Simulation summary

Calculations on Ti₃MoAl₂ (Cmmm) with SevenNet-l3i5 (machine-learned potential) yield an E_form of -0.36 eV/atom.